Simulation summary

Y₆La₅Ca [#12] was studied in r²SCAN, where its mean atomic volume equals 36.0 Å³ per atom.
InFe₃Ge₂ [#191] was studied in r²SCAN, where its real part ε_1 of the complex permittivity for 633 nm light equals 5.6 and its ε″(633 nm) equals 24.
PuLiRbCl₅ [#15] was studied in r2SCAN+U, where its net magnetization equals 0.62 Bohr magnetons per atom.
Within r2SCAN+rVV10, a cubic BaF₂(111)/rhombohedral Zn₂SiO₄(21-31) stack is found to have an ideal work of separation of 0.789 J m-2, a shortest nearest-neighbour distance across the interface of 1.88 Å and an interface dipole of -1.29 eV.
Within HSE06+SOC, MgS/ZnSe on a (110) GaAs substrate is found to have a conduction band offset ΔE_c (positive if lower in the first layer) of -0.597 eV, a valence band offset ΔE_v (positive if lower in the second layer) of -1.617 eV, a theoretical bandgap of the first layer of 4.532 eV and a theoretical bandgap of the second layer of 2.318 eV.
Within HSEsol, Cu₂LiKBr₄ [#23] is found to have a theoretical band gap of 3.31 eV.
GaAu₂BaGe [#119] was studied in r²SCAN, where its density of states within about 0.2 eV of the Fermi energy equals 0.436 states/eV per atom.
Holes in epsilon-InSe [P-6m2] was studied in r2SCAN+SOC (remark: The undoped crystal's own electrons and holes change the coefficient by 10 μV/K or more up to 10¹⁸ per cm³ at 900 K, and the second set's often at heavier doping and lower temperature too. Those values hang on the gap, and on giving electrons and holes the same relaxation time. r2SCAN usually makes a gap too narrow. HSE06 gives these bands a gap of 1.13 eV), where its largest ratio of power factor to scattering time at 300 K equals 5.5 ×10¹⁰ W/(m K² s).
Within r2SCAN+rVV10, BaTeF [C2/m] is found to have an electric field gradient V_zz at F of -0.92 ×10²¹ V/m² and an EFG asymmetry parameter η at the F site of 0.19.
Valence-band holes in Pt₄Zr₃Sb₄ [#121] was studied in r2SCAN+SOC (remark: The undoped crystal's own electrons and holes change the coefficient by 10 μV/K or more up to 10¹⁸ per cm³ at 900 K, and the second set's often at heavier doping and lower temperature too. Those values hang on the gap, and on giving electrons and holes the same relaxation time. HSE06 gives these bands a gap of 1.31 eV), where its Seebeck coefficient (1e+18 cm⁻³ doping, 600 K) equals 660 μV K⁻¹, its Seebeck coefficient (1e+19 cm⁻³ doping, 600 K) equals 463 μV K⁻¹, its Seebeck coefficient (1e+20 cm⁻³ doping, 600 K) equals 274 μV K⁻¹ and its Seebeck coefficient (1e+21 cm⁻³ doping, 600 K) equals 110 μV K⁻¹.
Within r²SCAN, AgBa₄ [#221] is found to have an electric field gradient V_zz at Ag of 0.00 ×10²¹ V/m².
Mg4ZrAg [P4/mmm] was studied in r²SCAN, where its modulus of rigidity equals 35.8 GPa, its elastic modulus (E) equals 89.0 GPa, its Poisson's ratio equals 0.24, its crystal density equals 3.96 g/cc, its bulk modulus equals 56.8 GPa and its elastic anisotropy index Aᵁ equals 1.8.
Within r2SCAN+rVV10, PuCdTlTe₃ [#63] is found to have a mean atomic volume of 33.5 Å³ per atom.
Rb₂H₂S [#15] was studied in SevenNet-l3i5+D3(BJ) (machine-learned potential), where its shear modulus (VRH average) equals 5.25 GPa, its Hill Young's modulus E_H equals 14.01 GPa, its isotropic Poisson ratio (VRH) equals 0.335, its v_L (polycrystal) equals 2.621 km/s, its polycrystalline transverse sound velocity equals 1.305 km/s and its Debye characteristic temperature from elastic data equals 155.4 K.
Within HSE06+SOC, valence-band holes in ZnN₂O₆ [#148] (remark: The holes are so heavy that they may hop rather than move in bands, which the calculation assumes) is found to have a Seebeck coefficient (1e+18 cm⁻³ doping, 300 K) of 771 μV K⁻¹, a Seebeck coefficient (1e+19 cm⁻³ doping, 300 K) of 573 μV K⁻¹, a Seebeck coefficient (1e+20 cm⁻³ doping, 300 K) of 376 μV K⁻¹ and a Seebeck coefficient (1e+21 cm⁻³ doping, 300 K) of 186 μV K⁻¹.
CuFeZr₂ [#123] was studied in r²SCAN, where its electric field gradient V_zz at Cu equals -0.16 ×10²¹ V/m², its EFG asymmetry parameter η at the Cu site equals 0.00, its Cu NQCC (absolute value) equals 0.836 MHz and its highest pure quadrupole resonance frequency of copper equals 0.418 MHz.
Within r²SCAN, NbGd₃O₇ [#2] (calculated at 300 K) is found to have a phonon thermal conductivity of 2.4 W m-1 K-1, an isotopically pure lattice thermal conductivity of 2.4 W m-1 K-1, a lattice thermal conductivity at a crystallite size of 100 nm of 1.9 W m-1 K-1, a thermal diffusivity of the lattice of 1.0 mm²/s, a volumetric heat capacity at constant volume of 2.43 MJ/(m³ K) and a heat-capacity-weighted anharmonic phonon linewidth as a percentage of frequency of 4.5.
Within rMS-RPBEl, NdRh6Ge4 [P-6m2] is found to have a density of states within about 0.4 eV of the Fermi energy of 0.413 states/eV per atom.
the cristobalite-like GeSe₂(110) surface [#122] (terminated by a half-occupied layer of GeSe₂, with GeSe₂ beneath, from the bulk band edges) was studied in HSE06, where its surface electron affinity χ equals 4.05 eV.
MgCaPH [#166] (+2% biaxial strain parallel to (11-20)) was studied in r²SCAN, where its lowest zone-centre optic mode frequency (negative when imaginary) equals 114.5 1/cm.
Within r²SCAN, InCoIrLu [#216] is found to have a lowest zone-centre optic mode frequency (negative when imaginary) of 148.8 1/cm.
SnCrF₄ [#15] was studied in r2SCAN+U, where its net magnetization equals 0.00 Bohr magnetons per atom.
CoMnCrO4 [P4122] was studied in r2SCAN+U, where its per-atom electron population of the occupied Co(3d) states equals 7.2, its normalized first moment of the occupied Co 3d projected density of states about the VBM equals -3.63 eV, its per-atom electron population of the occupied Mn(3d) states equals 4.9, its normalized first moment of the occupied Mn 3d projected density of states about the VBM equals -4.36 eV, its per-atom electron population of the occupied Cr(3d) states equals 4.1 and its normalized first moment of the occupied Cr 3d projected density of states about the VBM equals -3.04 eV.
IrRh₅Hf₂ [#55] was studied in r²SCAN, where its reflection dip wavelength λ_dip equals 510 nm and its minimum reflectance of the dip equals 37 %.
RbInF₄·2H₂O [#15] was studied in r²SCAN, where its energy separation between the two highest valence bands equals 0.02 eV.
Within HSE06+SOC, half-Heusler RhScTe is found to have a ratio of electrical conductivity to relaxation time at 600 K without doping of 0.00099 ×10¹⁸ per Ω m s and a ratio of electrical conductivity to relaxation time at 900 K without doping of 0.038 ×10¹⁸ per Ω m s.
VNa₆F₈ [#225] was studied in r2SCAN+U, where its valence-band separation E_v1 − E_v2 within the VBM spin channel equals 0.00 eV.
Within r²SCAN, Ag₂Pt₃Ba₈ [#12] is found to have a Ba–Pt nearest-neighbor distance of 3.12 Å and a Ba–Ag nearest-neighbor distance of 3.38 Å.
Within r²SCAN, PtLa₂RaO₅ [#127] is found to have an energy separation between the two highest valence bands of 0.11 eV.
Within WC, Au₅KCs₄ [#123] is found to have a hole effective mass (harmonic mean over directions) of 0.123 mₑ, a shear modulus (VRH average) of 9.78 GPa, a second-order elastic constant C11 of 21.70 GPa, a second-order elastic constant C33 of 26.56 GPa and an isotropic Poisson ratio (VRH) of 0.259.
OsK₂Cl₄F₂ [#139] was studied in r2SCAN+rVV10, where its Os–F nearest-neighbor distance equals 1.90 Å, its Os–Cl nearest-neighbor distance equals 2.35 Å and its K–Cl nearest-neighbor distance equals 3.23 Å.
AlMgON [#29] was studied in r²SCAN, where its C11 equals 294 GPa, its C12 equals 111 GPa, its C13 equals 101 GPa, its C22 equals 277 GPa, its C23 equals 96.7 GPa and its C33 equals 267 GPa.